{"formula": "PrLuSe3", "sg": "Cmcm", "xc": "r²SCAN+rVV10", "bulk modulus [GPa]": 72}
{"formula": "CsTb(CO3)2", "sg": "C2/c", "xc": "DFT-r2SCAN", "volume per atom [A^3/atom]": 14.3}
{"formula": "SrAg2As2", "sg": "P4/nmm", "xc": "DFT-r2SCAN", "interband part of Im ε(ω) at a photon energy of 3 eV": 9.5, "interband part of Im ε(ω) at a photon energy of 5 eV": 7.5}
{"formula": "La5O4(TeO3)2Br3", "sg": "C2/m", "xc": "DFT-r2SCAN", "V_zz at the Te nucleus [×10²¹ V/m²]": -48.0, "asymmetry parameter η of the Te EFG tensor": 0.15}
{"formula": "rhombohedral Bi2Te3", "sg": "R-3m", "case": "-3.6% uniaxial strain along [1-100]", "xc": "HSE06+D3", "lowest optical phonon frequency at Γ (imaginary shown as negative) [cm-1]": 37.96}
{"formula": "La2Ir3PtAl4", "sg": "P-4m2", "xc": "DFT-r2SCAN", "average imaginary part of the interband relative permittivity (800–2500 nm)": 32}
{"formula": "Sr2BiPO6", "sg": "Cmc21", "xc": "DFT-HSE06", "ΔE_f [eV atom⁻¹]": -2.60}
{"formula": "Nb2PtAl3", "sg": "P63/mmc", "xc": "DFT-r2SCAN", "minimum Pt–Al interatomic distance [angstrom]": 2.52, "minimum Nb–Nb interatomic distance [angstrom]": 2.83}
{"formula": "antiperovskite Fe4N", "xc": "vdW-DF3-opt2", "magnetic moment per atom [μB/atom]": 1.90, "experiment": "saturation moment per atom = 1.76 μB (γ', low temperature)"}
{"formula": "TlNiP3O9", "sg": "R3", "xc": "r²SCAN+U", "paramagnetic Curie temperature θ_p [K]": -0.38}
{"formula": "C17H18OS2", "sg": "Iba2", "xc": "r²SCAN+rVV10", "minimum C–H interatomic distance [angstrom]": 1.08, "minimum C–O interatomic distance [angstrom]": 1.22, "minimum C–C interatomic distance [angstrom]": 1.39, "minimum C–S interatomic distance [angstrom]": 1.78}
{"formula": "Mn3ZnGa2", "sg": "P4/mmm", "xc": "DFT-r2SCAN", "average imaginary part of the interband relative permittivity (800–2500 nm)": 30}
{"formula": "a-Se0.59Te0.21Ge0.2", "xc": "r²SCAN+rVV10", "remark": "a learned potential made the glass; its conductivities tend to be high", "glass-limit thermal conductivity at room temperature from Cahill's formula [W/(m·K)]": 0.24, "high-temperature amorphous limit of thermal conductivity (Cahill–Pohl) [W/(m·K)]": 0.24, "compressional wave velocity [km s⁻¹]": 2.10, "transverse speed of sound [km s⁻¹]": 1.13}
{"formula": "Li3Ni7TiO11", "sg": "P1", "xc": "DFT-r2SCAN", "calculated smallest valence-to-conduction band separation at the same k-point [eV]": 0.48}
{"formula": "In2TeSe2", "sg": "C2/m", "case": "free carriers (electrons)", "xc": "r²SCAN + spin-orbit coupling", "remark": "The undoped crystal's own electrons and holes change the coefficient by 10 μV/K or more up to 10¹⁹ per cm³ at 900 K, and the second set's often at heavier doping and lower temperature too. Those values hang on the gap, and on giving electrons and holes the same relaxation time. r2SCAN usually makes a gap too narrow. HSE06 gives these bands a gap of 0.91 eV", "Seebeck coefficient at 900 K and a carrier concentration of 1e+18 cm⁻³ [μV/K]": -272, "Seebeck coefficient at 900 K and a carrier concentration of 1e+19 cm⁻³ [μV/K]": -419, "Seebeck coefficient at 900 K and a carrier concentration of 1e+20 cm⁻³ [μV/K]": -258, "Seebeck coefficient at 900 K and a carrier concentration of 1e+21 cm⁻³ [μV/K]": -102}
{"formula": "cubic Si(100) on top of cubic HfO2(110)", "xc": "r²SCAN+rVV10", "W_sep [J/m2]": 1.70, "minimum distance across the interface d_min [angstrom]": 1.66, "interface dipole Δ [eV]": 2.13}
{"formula": "Ti4SnC2Te", "sg": "P-6m2", "xc": "DFT-r2SCAN", "Fermi-level density of states g(E_F) in the presence of SOC [per eV per atom]": 0.47}
{"formula": "Zr2Ru3IrSi3", "sg": "Amm2", "xc": "DFT-HSE06", "DOS within ~0.2 eV of E_F [states/eV per atom]": 0.316}
{"formula": "ordered In0.5Al0.5Sb", "sg": "P-4m2", "case": "-1.6% (001) biaxial strain", "xc": "DFT-HSE06", "lowest optical phonon frequency at Γ (imaginary shown as negative) [cm-1]": 39.66}
{"formula": "VCoNiGa", "sg": "I-4m2", "xc": "DFT-r2SCAN", "reflectance dip wavelength [nm]": 460, "reflectivity at the dip [%]": 50}
{"formula": "amorphous Ti67Nb27Ta6 oxide", "xc": "r²SCAN+rVV10", "remark": "a learned potential made the glass", "electronic dielectric constant ε_el": 5.18, "static dielectric constant": 29.9}
{"formula": "Hf2Si", "sg": "I4/mcm", "case": "(332) surface", "xc": "r²SCAN+rVV10", "surface energy per unit area [J/m2]": 2.59}
{"formula": "ReGaSi", "sg": "P4/nmm", "xc": "HSE06 + spin-orbit coupling", "intrinsic Seebeck coefficient at room temperature with DOS scattering [μV/K]": 781, "intrinsic Seebeck coefficient at 600 K with DOS scattering [μV/K]": 394, "intrinsic Seebeck coefficient at 900 K with DOS scattering [μV/K]": 274}
{"formula": "TaW2Cu", "sg": "Fm-3m", "xc": "RPA@r²SCAN", "ΔE_f [eV atom⁻¹]": 0.47}